[PET-OMAD-S (machine-learned potential)] Mg5Zr4 (space group I4/mmm): cell volume (Z = 2) = 399.2 Å³
[r²SCAN+rVV10] ThSiTe (space group P4/nmm, #129): cell volume (Z = 2) = 160.6 Å³, volume per atom = 26.76 Å³
[PBE] cubic perovskite ZrBaO₃: cell volume = 75.62 Å³, number of atoms in the cell = 5
[rev-vdW-DF2] InBiSe₃ (space group Cmc2₁, #36): cell volume = 562.2 Å³, number of atoms in the cell = 20
[r²SCAN+U] GeV3O9 (space group I4cm): cell volume (Z = 4) = 784.7 Å³, volume per atom = 15.09 Å³
[LDA] InAl4Sb5 (space group I-4): cell volume (20 atoms) = 593.3 Å³
[r²SCAN+rVV10] C6H16I2N2Pd (space group C2/c): cell volume (108 atoms) = 1150 Å³
[r2SCAN] InHoO₃ (space group Pnma, #62): cell volume = 256.0 Å³, number of atoms in the cell = 20
[r2SCAN] IrTa₃Hf₂ (space group P6₃/mmc, #194): cell volume = 227.8 Å³, number of formula units Z = 2
[r2SCAN] V₃Ga₂O₈ (space group P6₃mc, #186): cell volume = 267.5 Å³, number of atoms in the cell = 26, volume per atom = 10.29 Å³
[HSE06] HgZn₃Mg₆S₂Te₈ (space group Cm, #8): cell volume = 1213 Å³, number of atoms in the cell = 40
[HSE06] IrHfSr₂O₆ (space group C2/m, #12): cell volume (Z = 2) = 257.6 Å³
[r2SCAN] CuSe (space group P3̄m1, #164): cell volume (Z = 2) = 81.96 Å³
[r2SCAN] PtTi₂N (space group Cmcm, #63): cell volume = 202.1 Å³, number of formula units Z = 4
[HISS] Zn₆La₂SiGe (space group Amm2, #38): cell volume = 384.1 Å³, number of formula units Z = 2
[r2SCAN] In₂RuY (space group Cmcm, #63): cell volume = 348.0 Å³, number of formula units Z = 4
[r2SCAN] Cu₂CeLiP₂ (space group P3̄m1, #164): cell volume (6 atoms) = 94.80 Å³
[HSE06] Zr₂HfLuN₄ (space group P2/m, #10): cell volume = 96.68 Å³, number of formula units Z = 1
[r2SCAN] ZnNi₂Ce₂ (space group Immm, #71): cell volume (Z = 2) = 186.6 Å³, volume per atom = 18.66 Å³
[PBEsol] Al₅Cu₃NiPt (space group P4mm, #99): cell volume = 129.2 Å³, number of formula units Z = 1
[PBEsol] NpCuAsO (space group P4/nmm): cell volume (8 atoms) = 119.0 Å³
[LDA] rock-salt SnTe (space group Fm3̄m, #225): cell volume = 244.0 Å³, number of formula units Z = 4
[AM05] NaClO3 (space group P213): cell volume = 299.8 Å³, number of formula units Z = 4, volume per atom = 14.99 Å³
[r2SCAN] Bi7GaV24O72 (space group C2): cell volume = 3093 Å³, number of formula units Z = 2